Computed values

Q: What does DFT-r2SCAN give for the Ag2Pm3 (110) surface in P4/mmm?
A: The surface energy is 0.91 J/m2.

Q: What does DFT-r2SCAN give for the cubic boron arsenide (110) surface in F-43m (thickness t = 22.0 Å)?
A: The surface energy is 1.61 J/m2.

Task: estimate the DFT-r2SCAN result for the RuNa2O3 (111) surface in C2/c (O termination above O and Na3Ru).
Answer: surface energy 1.15 J/m2

Q: What does r²SCAN+rVV10 give for the CuC5N2H5I (121) surface in P-1 (H termination above I)?
A: The surface energy is 0.17 J/m2.

Task: estimate the DFT-r2SCAN result for the Ir2BaP2 (101) surface in I4/mmm (P termination above Ir).
Answer: surface energy 0.91 J/m2

Task: estimate the DFT-r2SCAN result for the Ba2O5S (213) surface in I4/mcm (remark: perhaps lowered by a distortion).
Answer: surface energy 0.31 J/m2

Q: What does r²SCAN+rVV10 give for the In2Cu2Cs2Te5 (110) surface in I-4?
A: The surface energy is 0.31 J/m2.

Q: What does r²SCAN+rVV10 give for the (110) surface of Ba2ZnTaO6 in Fm-3m?
A: The surface energy is 1.13 J/m2.

Q: What does DFT-r2SCAN give for the (001) surface of Hf5Pd25Te8 in I4/m?
A: The surface energy is 0.06 J/m2.

Task: estimate the DFT-r2SCAN result for the (211) surface of NiIr7 in Fm-3m.
Answer: surface energy 2.90 J/m2

Task: estimate the DFT-PBEsol result for the (01-13) surface of SrZr2N3 in P-3m1.
Answer: surface energy 1.29 J/m2

Task: estimate the DFT-r2SCAN result for the (11-2) surface of Cs3GaS3 in C2/m.
Answer: surface energy 0.22 J/m2

Task: estimate the DFT-r2SCAN result for the Ga2BaAs2O7 (0001) surface in R32 (remark: may be polar).
Answer: surface energy 1.89 J/m2

Task: estimate the DFT-PBEsol result for the SnIrTi6O (011) surface in Pmn2_1.
Answer: surface energy 1.96 J/m2

Q: What does DFT-PBEsol give for the Be4IrV (311) surface in F-43m?
A: The surface energy is 3.01 J/m2.

Task: estimate the DFT-HSE06 result for the CoLaC (010) surface in P2_1/c (thickness t = 9.4 Å) (remark: doubtful: it includes the strain energy of another functional's geometry).
Answer: surface energy 1.20 J/m2

Task: estimate the DFT-r2SCAN result for the wurtzite-derived magnesium germanium nitride (100) surface.
Answer: surface energy 1.84 J/m2

Task: estimate the DFT-r2SCAN result for the Ti2ZrFe2Ra3Ge2N6 (001) surface in P4/nmm (NSP calculation).
Answer: surface energy 0.33 J/m2

Task: estimate the DFT-r2SCAN result for the (111) surface of MoCrB2 in Amm2.
Answer: surface energy 2.78 J/m2

Task: estimate the DFT-r2SCAN result for the inverse spinel zinc orthostannate (101) surface in Imma (half a plane of Zn termination above Zn and 4 O).
Answer: surface energy 1.18 J/m2

Task: estimate the r²SCAN+rVV10 result for the (101) surface plane of LiGaO2 (lithium gallate) in I-42d.
Answer: surface energy 1.62 J/m2

Task: estimate the r²SCAN+rVV10 result for the (010) surface of Ga5P3Se3 in Pmc21.
Answer: surface energy 0.64 J/m2

Q: What does DFT-r2SCAN give for the (110) surface of RhAuCu2 in P4/mmm (5.8 Å film)?
A: The surface energy is 1.71 J/m2.

Task: estimate the DFT-r2SCAN result for the Cr2CdSeS3 (013) surface in Imm2 (remark: may be polar).
Answer: surface energy 0.82 J/m2